crystal & symmetry & theory & result \\
\hline
LaYC & P3m1 & r²SCAN+rVV10 & cell volume 75.78 Å³; number of formula units Z 1 \\
Ti$_2$Ir$_2$Sn & P4/mbm & r²SCAN & volume of the unit cell 165.8 Å³; number of formula units Z 2 \\
ScCr$_3$Se$_4$S$_2$ & P$\bar{1}$ & r²SCAN & unit cell volume (Z = 1) 204.7 Å³ \\
YPdSb$_2$ & P4/nmm & r²SCAN & volume of the unit cell (8 atoms) 188.2 Å³; volume per atom 23.53 Å³ \\
Pd$_4$Ni$_2$Si$_3$ & Amm2 & GGA-PBEsol & unit-cell volume (Z = 2) 231.4 Å³; volume per atom 12.85 Å³ \\
V$_4$Mn$_5$Si & P4/mmm & r²SCAN & volume of the unit cell 130.8 Å³; number of formula units Z 1 \\
HfSiO$_4$ & P2$_1$ & GGA-PBEsol & cell volume (Z = 2) 121.9 Å³ \\
Hg4Mg2TeSSe4 & C2/m & HSE & volume of the conventional unit cell (24 atoms) 555.1 Å³ \\
AmHg$_2$Cd & Fm$\bar{3}$m & r²SCAN & unit cell volume (16 atoms) 389.6 Å³ \\
NbTi$_3$Sb$_2$P$_2$ & P3m1 & MS-B86bl & cell volume (8 atoms) 144.7 Å³; volume per atom 18.09 Å³ \\
ScTa2Os4IrB2 & P4/mbm & r²SCAN & unit-cell volume 271.0 Å³; number of atoms in the cell 20; volume per atom 13.55 Å³ \\
hexagonal Laves phase TaFe$_2$ & - & PBE0 & volume of the unit cell 169.7 Å³; number of formula units Z 4 \\
Mg$_3$NbIr$_4$ & Cmmm & PET-OMat-S (machine-learned potential) & cell volume 247.2 Å³; number of formula units Z 2 \\
BeZnS$_2$ & Pmc2$_1$ & r²SCAN & conventional cell volume (Z = 2) 135.1 Å³ \\
Zr$_6$NO & R$\bar{3}$ & r²SCAN & cell volume (hexagonal axes, Z = 3) 435.1 Å³ \\
K4MgZnSn2 & Pmma & r²SCAN & unit-cell volume 598.1 Å³; number of formula units Z 2 \\